First-principles data

* Ca₂Cu₃O₄Br₂ (space group No. 139): r2SCAN shifted to the HSE06 gap refractive index n (λ → ∞) 2.02, ε_∞ 4.10, n at 589 nm 2.12, static electronic birefringence 0.340, birefringence at a wavelength of 589 nm 0.439, Abbe number V_d 13
* Ba₂ZnBiAs (space group No. 11): r2SCAN+rVV10 shifted to the HSE06 gap refractive index n (λ → ∞) 3.29, ε_∞ 10.8, n at 589 nm 3.51, static electronic birefringence 0.817, birefringence at a wavelength of 589 nm 0.368, direct-transition absorption onset at α = 1 × 10⁴ cm⁻¹ 1.02 eV
* CsHgGa₂Br₈ (space group No. 148): r2SCAN+rVV10 shifted to the HSE06 gap refractive index n (λ → ∞) 1.99, ε_∞ 3.97, n at 589 nm 2.05, static electronic birefringence 0.064, birefringence at a wavelength of 589 nm 0.014, direct-transition absorption onset at α = 1 × 10⁴ cm⁻¹ 1.05 eV
* PtSnS (space group No. 29): r2SCAN shifted to the HSE06 gap refractive index n (λ → ∞) 3.99, ε_∞ 15.9, n at 589 nm 4.76, static electronic birefringence 0.035, birefringence at a wavelength of 589 nm 0.079, direct-transition absorption onset at α = 1 × 10⁴ cm⁻¹ 1.47 eV
* BiInF₆ (space group No. 148): r2SCAN shifted to the HSE06 gap+SOC refractive index n (λ → ∞) 1.60, ε_∞ 2.55, n at 589 nm 1.62, static electronic birefringence 0.014, birefringence at a wavelength of 589 nm 0.015, Abbe number V_d 34
* Pa₂O₄Te (space group No. 166): r2SCAN shifted to the HSE06 gap refractive index n (λ → ∞) 3.99, ε_∞ 16.0, n at 589 nm 3.19, static electronic birefringence 0.157, birefringence at a wavelength of 589 nm 0.911, direct-transition absorption onset at α = 1 × 10⁴ cm⁻¹ 0.72 eV
* C₂₈H₂₆Si₂ (space group No. 2): r2SCAN+rVV10 shifted to the HSE06 gap refractive index n (λ → ∞) 2.10, ε_∞ 4.41, static electronic birefringence 1.051, birefringence at a wavelength of 589 nm 2.158, direct-transition absorption onset at α = 1 × 10⁴ cm⁻¹ 1.53 eV
* Ge₄As₂Te₇ (space group No. 166): r2SCAN+rVV10 shifted to the HSE06 gap refractive index n (λ → ∞) 8.09, ε_∞ 65.4, n at 589 nm 4.09, static electronic birefringence 0.735, birefringence at a wavelength of 589 nm 0.254, direct-transition absorption onset at α = 1 × 10⁴ cm⁻¹ 0.46 eV
* Fr₂MgF₄ (space group No. 139): r2SCAN shifted to the HSE06 gap+SOC refractive index n (λ → ∞) 1.59, ε_∞ 2.53, n at 589 nm 1.60, static electronic birefringence 0.001, birefringence at a wavelength of 589 nm 0.001, Abbe number V_d 72
* CaAs₂O₆ (space group No. 193): r2SCAN shifted to the HSE06 gap refractive index n (λ → ∞) 1.80, ε_∞ 3.25, n at 589 nm 1.82, static electronic birefringence 0.049, birefringence at a wavelength of 589 nm 0.052, Abbe number V_d 58 [experiment: CaAs2O6 (P-31m): refractive index 1.635 (at 589 nm, greatest principal value)]
* C2H3AgN3O4Re (space group P-1): r2SCAN+rVV10 shifted to the HSE06 gap refractive index n (λ → ∞) 1.90, ε_∞ 3.62, n at 589 nm 1.95, static electronic birefringence 0.118, birefringence at a wavelength of 589 nm 0.118, Abbe number V_d 29
* Mg2Ga2Se3S2 (space group P-3m1): r2SCAN+rVV10 shifted to the HSE06 gap refractive index n (λ → ∞) 2.44, ε_∞ 5.98, n at 589 nm 2.60, static electronic birefringence 0.053, birefringence at a wavelength of 589 nm 0.080, direct-transition absorption onset at α = 1 × 10⁴ cm⁻¹ 2.62 eV
* Cs₆HCl₂F₃ (space group No. 12): r2SCAN+rVV10 shifted to the HSE06 gap refractive index n (λ → ∞) 1.59, ε_∞ 2.53, n at 589 nm 1.61, static electronic birefringence 0.012, birefringence at a wavelength of 589 nm 0.014, Abbe number V_d 41
* KNaPo (space group No. 62): r2SCAN+rVV10 shifted to the HSE06 gap refractive index n (λ → ∞) 2.22, ε_∞ 4.94, n at 589 nm 2.56, static electronic birefringence 0.022, birefringence at a wavelength of 589 nm 0.062, direct-transition absorption onset at α = 1 × 10⁴ cm⁻¹ 2.04 eV
* Na₃Th(PO₄)(P₂O₇) (space group No. 2): r2SCAN shifted to the HSE06 gap refractive index n (λ → ∞) 1.63, ε_∞ 2.66, n at 589 nm 1.64, static electronic birefringence 0.014, birefringence at a wavelength of 589 nm 0.014, Abbe number V_d 70
* GST124 (GeSb₂Te₄) (space group No. 55): r2SCAN shifted to the HSE06 gap+SOC refractive index n (λ → ∞) 4.31, ε_∞ 18.6, n at 589 nm 4.42, static electronic birefringence 0.435, birefringence at a wavelength of 589 nm 0.196, direct-transition absorption onset at α = 1 × 10⁴ cm⁻¹ 0.92 eV [experiment: GeSb2Te4 (amorphous): refractive index 4.1 (film, at 650 nm)]
* C16H12CoN2O4 (space group Cc): r2SCAN+rVV10 shifted to the HSE06 gap refractive index n (λ → ∞) 1.78, ε_∞ 3.18, n at 589 nm 1.85, static electronic birefringence 0.317, birefringence at a wavelength of 589 nm 0.368, Abbe number V_d 12
* Rb₂KNbOF₅ (space group No. 107): r2SCAN shifted to the HSE06 gap refractive index n (λ → ∞) 1.51, ε_∞ 2.28, n at 589 nm 1.52, static electronic birefringence 0.094, birefringence at a wavelength of 589 nm 0.100, Abbe number V_d 62
* PbOsF₇ (space group No. 2): r2SCAN+rVV10 shifted to the HSE06 gap refractive index n (λ → ∞) 1.78, ε_∞ 3.18, n at 589 nm 1.81, static electronic birefringence 0.020, birefringence at a wavelength of 589 nm 0.021, Abbe number V_d 33
* Pb3Se2At2 (space group C2/m): r2SCAN+rVV10 shifted to the HSE06 gap refractive index n (λ → ∞) 3.21, ε_∞ 10.3, n at 589 nm 4.04, static electronic birefringence 0.168, birefringence at a wavelength of 589 nm 0.350, direct-transition absorption onset at α = 1 × 10⁴ cm⁻¹ 1.72 eV
* PdSiSe₃ (space group No. 12): r2SCAN+rVV10 shifted to the HSE06 gap refractive index n (λ → ∞) 2.87, ε_∞ 8.24, n at 589 nm 3.46, static electronic birefringence 0.565, birefringence at a wavelength of 589 nm 0.900, direct-transition absorption onset at α = 1 × 10⁴ cm⁻¹ 2.12 eV
* KFe₃(HPO₄)₂(H₂PO₄)F₂ (space group No. 15): r2SCAN+U shifted to the HSE06 gap refractive index n (λ → ∞) 1.61, ε_∞ 2.59, n at 589 nm 1.62, static electronic birefringence 0.036, birefringence at a wavelength of 589 nm 0.038, Abbe number V_d 61
* AlAs₃S₅Cl₄ (space group No. 11): r2SCAN+rVV10 shifted to the HSE06 gap refractive index n (λ → ∞) 2.15, ε_∞ 4.61, n at 589 nm 2.24, static electronic birefringence 0.142, birefringence at a wavelength of 589 nm 0.165, Abbe number V_d 15
* Li₂AlH₅ (space group No. 63): r2SCAN shifted to the HSE06 gap refractive index n (λ → ∞) 1.78, ε_∞ 3.17, n at 589 nm 1.82, static electronic birefringence 0.046, birefringence at a wavelength of 589 nm 0.053, Abbe number V_d 26